First-principles data

Calculations on GaNb2V3 (P63/mmc, hexagonal) with r2SCAN meta-GGA yield a plasma frequency ω_p of 3.66 eV, an rms band velocity at the Fermi level of 2.72 ×10⁵ m/s and a λ × ρ_0 of 10.9 ×10⁻¹⁶ Ω m².

Calculations on CLa6N2O2 (C2/m, monoclinic) with r2SCAN meta-GGA yield a plasma frequency ω_p of 3.55 eV, an rms band velocity at the Fermi level of 5.12 ×10⁵ m/s, a λ × ρ_0 of 20.6 ×10⁻¹⁶ Ω m², a smallest principal plasma frequency of 3.17 eV, a largest intraband plasma frequency of 3.77 eV and a ρλ product along the best axis of 18.8 ×10⁻¹⁶ Ω m².

With r2SCAN meta-GGA, we obtain for As5SSc6 (C2/m, monoclinic) a plasma frequency ω_p of 3.34 eV, an rms band velocity at the Fermi level of 6.82 ×10⁵ m/s, a λ × ρ_0 of 30.6 ×10⁻¹⁶ Ω m², a smallest principal plasma frequency of 3.29 eV, a largest intraband plasma frequency of 3.44 eV and a ρλ product along the best axis of 28.5 ×10⁻¹⁶ Ω m².

Calculations on Sc2SbTe (R-3m) with r2SCAN+rVV10 yield a plasma frequency ω_p of 4.09 eV, an rms band velocity at the Fermi level of 5.60 ×10⁵ m/s, a λ × ρ_0 of 17.2 ×10⁻¹⁶ Ω m², a smallest principal plasma frequency of 3.88 eV, a largest intraband plasma frequency of 4.19 eV and a ρλ product along the best axis of 16.6 ×10⁻¹⁶ Ω m².

Calculations on As3Ti5 (Pnma, orthorhombic) with r2SCAN meta-GGA yield a plasma frequency ω_p of 1.63 eV, an rms band velocity at the Fermi level of 1.49 ×10⁵ m/s, a λ × ρ_0 of 30.1 ×10⁻¹⁶ Ω m², a smallest principal plasma frequency of 1.62 eV, a largest intraband plasma frequency of 1.64 eV and a ρλ product along the best axis of 28.1 ×10⁻¹⁶ Ω m².

With r2SCAN meta-GGA, we obtain for Ga9MgY2 (P4/mmm, tetragonal) a plasma frequency ω_p of 6.34 eV, an rms band velocity at the Fermi level of 8.66 ×10⁵ m/s, a λ × ρ_0 of 11.3 ×10⁻¹⁶ Ω m², a smallest principal plasma frequency of 5.84 eV, a largest intraband plasma frequency of 6.58 eV and a ρλ product along the best axis of 10.9 ×10⁻¹⁶ Ω m².

With r2SCAN meta-GGA, we obtain for Ni3RhSc4 (Pmmm, orthorhombic) a plasma frequency ω_p of 5.70 eV, an rms band velocity at the Fermi level of 5.77 ×10⁵ m/s, a λ × ρ_0 of 9.02 ×10⁻¹⁶ Ω m², a smallest principal plasma frequency of 5.04 eV, a largest intraband plasma frequency of 6.10 eV and a ρλ product along the best axis of 8.08 ×10⁻¹⁶ Ω m².

Calculations on Rh2SbSi (Pmc21, orthorhombic) with r2SCAN meta-GGA yield a plasma frequency ω_p of 3.70 eV, an rms band velocity at the Fermi level of 7.57 ×10⁵ m/s, a λ × ρ_0 of 28.5 ×10⁻¹⁶ Ω m², a smallest principal plasma frequency of 2.70 eV, a largest intraband plasma frequency of 5.14 eV and a ρλ product along the best axis of 14.9 ×10⁻¹⁶ Ω m².

Calculations on Au2Ba8PdPt (P2/m, monoclinic) with r2SCAN meta-GGA yield a plasma frequency ω_p of 1.98 eV, an rms band velocity at the Fermi level of 3.57 ×10⁵ m/s, a λ × ρ_0 of 46.1 ×10⁻¹⁶ Ω m², a smallest principal plasma frequency of 1.92 eV, a largest intraband plasma frequency of 2.09 eV and a ρλ product along the best axis of 42.1 ×10⁻¹⁶ Ω m².

With r2SCAN meta-GGA, we obtain for Au9Ca3Zn2 (Immm, orthorhombic) a plasma frequency ω_p of 4.90 eV, an rms band velocity at the Fermi level of 7.49 ×10⁵ m/s, a λ × ρ_0 of 16.9 ×10⁻¹⁶ Ω m², a smallest principal plasma frequency of 4.81 eV, a largest intraband plasma frequency of 4.98 eV and a ρλ product along the best axis of 16.3 ×10⁻¹⁶ Ω m².

Calculations on La8CoRhAu2 (P2/m) with r2SCAN meta-GGA yield a plasma frequency ω_p of 2.41 eV, an rms band velocity at the Fermi level of 2.54 ×10⁵ m/s, a λ × ρ_0 of 23.4 ×10⁻¹⁶ Ω m², a smallest principal plasma frequency of 2.02 eV, a largest intraband plasma frequency of 2.78 eV and a ρλ product along the best axis of 18.2 ×10⁻¹⁶ Ω m².

Calculations on Cu3Ga8La3 (Immm, orthorhombic) with r2SCAN meta-GGA yield a plasma frequency ω_p of 2.56 eV, an rms band velocity at the Fermi level of 4.71 ×10⁵ m/s, a λ × ρ_0 of 38.7 ×10⁻¹⁶ Ω m², a smallest principal plasma frequency of 2.20 eV, a largest intraband plasma frequency of 2.78 eV and a ρλ product along the best axis of 32.1 ×10⁻¹⁶ Ω m².